First-principles data

When Rb2NpO4(O2) (space group Immm) is calculated with r²SCAN shifted to the HSE06 gap, the computed onset–gap separation (E_onset − E_gap) is 0.03 eV, the direct absorption onset at α = 10 μm⁻¹ is 4.06 eV, the direct optical absorption coefficient α at λ = 589 nm is 0.00 per μm and the limiting efficiency of a 0.5-micrometre-thick solar cell based on the direct absorption spectrum is 3.2 %. We ran r²SCAN+rVV10 shifted to the HSE06 gap on Cu2WTe4 (space group P-42m, tetragonal) and found that its computed onset–gap separation (E_onset − E_gap) is 0.72 eV, its direct absorption onset at α = 10 μm⁻¹ is 2.03 eV, its direct optical absorption coefficient α at λ = 589 nm is 15 per μm and its limiting efficiency of a 0.5-micrometre-thick solar cell based on the direct absorption spectrum is 13.9 %. When Cs3Pd2Br7 (space group I4/mmm, tetragonal) is calculated with r²SCAN+rVV10 shifted to the HSE06 gap, the computed onset–gap separation (E_onset − E_gap) is 0.39 eV, the direct absorption onset at α = 10 μm⁻¹ is 1.62 eV, the direct optical absorption coefficient α at λ = 589 nm is 70 per μm and the limiting efficiency of a 0.5-micrometre-thick solar cell based on the direct absorption spectrum is 21.1 %. We ran r²SCAN+rVV10 shifted to the HSE06 gap on Rb3Y2SbTe6 (space group C2/m, monoclinic) and found that its computed onset–gap separation (E_onset − E_gap) is 0.13 eV, its direct absorption onset at α = 10 μm⁻¹ is 2.59 eV, its direct optical absorption coefficient α at λ = 589 nm is 0.00 per μm and its limiting efficiency of a 0.5-micrometre-thick solar cell based on the direct absorption spectrum is 10.3 %. When YMgAlSe4 (space group Imma, orthorhombic) is calculated with r²SCAN+rVV10 shifted to the HSE06 gap, the computed onset–gap separation (E_onset − E_gap) is 1.09 eV, the direct absorption onset at α = 10 μm⁻¹ is 3.37 eV, the direct optical absorption coefficient α at λ = 589 nm is 0.82 per μm and the limiting efficiency of a 0.5-micrometre-thick solar cell based on the direct absorption spectrum is 18.6 %. When LaAg2O4 (space group C2/c) is calculated with r²SCAN shifted to the HSE06 gap, the computed onset–gap separation (E_onset − E_gap) is 0.09 eV, the direct absorption onset at α = 10 μm⁻¹ is 1.76 eV, the direct optical absorption coefficient α at λ = 589 nm is 16 per μm and the limiting efficiency of a 0.5-micrometre-thick solar cell based on the direct absorption spectrum is 25.9 %. When LiBaLuSe3 (space group Cmcm, orthorhombic) is calculated with r²SCAN+rVV10 shifted to the HSE06 gap, the computed onset–gap separation (E_onset − E_gap) is 0.64 eV, the direct absorption onset at α = 10 μm⁻¹ is 4.00 eV, the direct optical absorption coefficient α at λ = 589 nm is 0.00 per μm and the limiting efficiency of a 0.5-micrometre-thick solar cell based on the direct absorption spectrum is 4.8 %. When Tl2UGeSe4 (space group P2/m, monoclinic) is calculated with r²SCAN+rVV10 shifted to the HSE06 gap, the computed onset–gap separation (E_onset − E_gap) is 0.61 eV, the direct absorption onset at α = 10 μm⁻¹ is 2.48 eV, the direct optical absorption coefficient α at λ = 589 nm is 0.99 per μm and the limiting efficiency of a 0.5-micrometre-thick solar cell based on the direct absorption spectrum is 14.2 %.